DFT results

ScCo2Pb (Fm-3m) | r²SCAN+SOC | density of states within about 0.2 eV of the Fermi energy: 0.759 states/eV per atom | highest spin moment of any atom: 1.121 Bohr magnetons | max. abs. orbital moment on a single atom: 0.053 Bohr magnetons
RuNiAl (P3m1), on the lattice of CoNiAl | DFT-HSE06 | density of states within about 0.2 eV of the Fermi energy: 0.763 states/eV per atom
La4AlGa3 (Cm), -2% biaxial strain in the (001) plane | DFT-PBEsol | density of states within about 0.2 eV of the Fermi energy: 0.941 states/eV per atom | total energy per atom referenced to zero strain: 5.940 meV/atom | half-trace of the in-plane stress tensor (compression negative): -1.868 GPa
Pt2CoAl4 (P4/mmm) | DFT-PBEsol | density of states within about 0.2 eV of the Fermi energy: 0.455 states/eV per atom | spin polarization P close to the Fermi level: -19.13 % | Voigt–Reuss–Hill shear modulus: 60.81 GPa | Young's modulus (Voigt–Reuss–Hill average): 162.3 GPa | single-crystal elastic constant C11: 264.3 GPa | single-crystal elastic constant C12: 81.99 GPa
(10-10) SrIrZn2 surface (P63/mmc), 11.2 Å film | DFT-PBEsol | density of states within about 0.2 eV of the Fermi energy: 0.403 states/eV per atom
Au3Cd (I4/mmm), -1% uniaxial strain along [110] | DFT-PBEsol | density of states within about 0.2 eV of the Fermi energy: 0.290 states/eV per atom | average v_F: 12.82 10⁵ m/s | total energy per atom referenced to zero strain: 0.562 meV/atom | σ_uniaxial (tensile > 0): -1.020 GPa
MgAu3In2 (P-3m1), on the lattice of MgRh3In2 | r²SCAN+SOC | density of states within about 0.2 eV of the Fermi energy: 0.267 states/eV per atom
In2Ge (Fm-3m), (110) surface, 4.8 Å film | WC (remark: doubtful) | density of states within about 0.2 eV of the Fermi energy: 0.758 states/eV per atom